DFT results

We ran HSE06 hybrid DFT on tetragonal SnF₂ and found that its electronic permittivity is 3.13, its refractive index is 1.77, its birefringence is 0.011, its reflectance below the gap is 0.077 and its electronic polarisability is 5.44 Å³ per formula unit. When BaMgIn₃ (space group I-4m2) ((001)-plane biaxial strain: +1%) is calculated with DFT (PBEsol) (remark: without LO-TO splitting), the top optical phonon is 194 cm-1.